DFT results

1. YSeI (Pmmn): HSE06+D3 magnetic moment 0.00 μ_B/atom
2. TlMnS2 (C2/m): r2SCAN formation enthalpy -0.68 eV/atom
3. rubidium copper chloride Rb3CuCl5 (C2/c): r2SCAN+rVV10 crystallographic density Dx 3.16 g cm⁻³, decomposition energy (negative if stable) 53 meV per atom, cohesion energy 3.24 eV/atom
4. Ti-Mo compound TiMo (Fd-3m): r2SCAN crystallographic density Dx 7.45 g cm⁻³, decomposition energy (negative if stable) 59 meV per atom, cohesion energy 5.22 eV/atom, total density of states (TDOS) at EF 1.29 per eV per atom